Simulation summary

| formula | symmetry | theory | result |
|---|---|---|---|
| Mg2Cd4Se5S | P1 | HSE06 | volume of the unit cell (12 atoms) 329.5 Å³ |
| WPt₂ | P6/mmm | PET-OMat-S (machine-learned potential) | unit cell volume 46.93 Å³; number of formula units Z 1 |
| HfTiN₂ | P3̄m1 | r2SCAN | cell volume V 126.5 Å³; number of formula units Z 3; volume per atom 10.55 Å³ |
| Zn₃GaAlS₆ | R3m | PET-OMAD-S+D3(BJ) (machine-learned potential) | unit cell volume (hexagonal axes) 609.3 Å³; number of formula units Z 3; volume per atom 18.46 Å³ |
| Ba₃SrSn₂O₈ | Amm2 | rigid-ion Morse (force field) | cell volume 449.4 Å³; number of atoms in the cell 28 |
| HfTiMo₂C₄ | C2/m | PBE | conventional cell volume (16 atoms) 173.3 Å³ |
| normal spinel CuGa₂O₄ | - | r2SCAN+D3(BJ) | conventional cell volume 571.5 Å³; number of atoms in the cell 56 |
| Li₈PbO₆ | R3̄ | MACE-MPA-0 (machine-learned potential) | unit cell volume (hexagonal axes, Z = 3) 431.7 Å³ |
| LiInO2 | R-3m | PBEsol | volume of the conventional unit cell (hexagonal axes) 130.6 Å³; number of formula units Z 3 |
| PdAu2 | I4/mmm | PBEsol | conventional cell volume 96.77 Å³; number of atoms in the cell 6 |
| Ti3GeO8 | Cm | MACE-MPA-0+D3(BJ) (machine-learned potential) | unit-cell volume 283.4 Å³; number of formula units Z 2; volume per atom 11.81 Å³ |
| CuInSSe | I2₁2₁2₁ | LDA | volume of the unit cell 348.1 Å³; number of atoms in the cell 16; volume per atom 21.76 Å³ |